Calculated properties

| formula | symmetry | method | result |
|---|---|---|---|
| MgNiGeO4 | Imma | r2SCAN | unit cell volume (Z = 4) 287.3 Å³ |
| In2Ag3 | C2/m, no. 12 | HSE06 | unit cell volume 209.9 Å³; number of atoms in the cell 10 |
| HfGe3Si2N8 | Pm, no. 6 | PBE | unit cell volume (14 atoms) 177.9 Å³ |
| Pb5SnS6 | P-31m, no. 162 | r2SCAN | unit cell volume (Z = 1) 319.7 Å³ |
| GeSiS3 | P1 | r2SCAN | unit cell volume 520.4 Å³; number of atoms in the cell 20 |
| MnCs2Br5 | P4/mmm, no. 123 | r²SCAN+U+rVV10 | unit cell volume 296.5 Å³; number of formula units Z 1 |
| CuMoTi6 | I4/mmm, no. 139 | MACE-MPA-0 (machine-learned potential) | unit cell volume (Z = 2) 254.9 Å³ |
| YLi2SbSe4 | P2/m, no. 10 | PET-OMAD-S (machine-learned potential) | unit cell volume 178.8 Å³; number of formula units Z 1 |
| PtCuI6 | C2/m, no. 12 | rev-vdW-DF2 | unit cell volume 512.6 Å³; number of atoms in the cell 16; volume per atom 32.04 Å³ |
| InTi3B | Pm-3m, no. 221 | r²SCAN+SOC | unit cell volume 80.53 Å³; number of formula units Z 1 |
| SnSrSe2 | Cm, no. 8 | r²SCAN0 | unit cell volume 238.5 Å³; number of atoms in the cell 8 |
| NiPd2Si6 | P-3m1 | r2SCAN | unit cell volume (9 atoms) 135.0 Å³ |
| Ga4Mg4Ca3 | Immm, no. 71 | r2SCAN | unit cell volume 517.4 Å³; number of atoms in the cell 22 |
| MgBaAsBr | P4/nmm, no. 129 | PBEsol | unit cell volume 226.4 Å³; number of atoms in the cell 8; volume per atom 28.30 Å³ |
| CdPoI6 | C2/m | r²SCAN+rVV10 | unit cell volume (Z = 2) 665.0 Å³ |
| HfRb2Br6 | P-3m1, no. 164 | r²SCAN+rVV10 | unit cell volume 292.6 Å³; number of formula units Z 1 |
| InScBN3 | P-3m1, no. 164 | PBE | unit cell volume 157.8 Å³; number of formula units Z 2 |
| chalcopyrite CdSnP2 | I-42d | r²SCAN+rVV10 | unit cell volume 403.5 Å³; number of formula units Z 4; volume per atom 25.22 Å³ |
| scheelite-type ScVO4 | I41/a | r2SCAN | unit cell volume 251.6 Å³; number of formula units Z 4 |
| AuRb2Br | Cmcm, no. 63 | r2SCAN | unit cell volume (Z = 4) 627.4 Å³ |
| Sn5Ge | F222 | PET-OMAD-S (machine-learned potential) | unit cell volume 609.4 Å³; number of formula units Z 4 |
| AlRuLi2 | F-43m, no. 216 | r2SCAN | unit cell volume (Z = 4) 211.2 Å³ |
| GaCsTe2 | C2/c, no. 15 | PBEsol | unit cell volume (Z = 16) 2465 Å³; volume per atom 38.51 Å³ |
| Ni3CaSi2 | P6/mmm, no. 191 | r2SCAN | unit cell volume (6 atoms) 82.96 Å³; volume per atom 13.83 Å³ |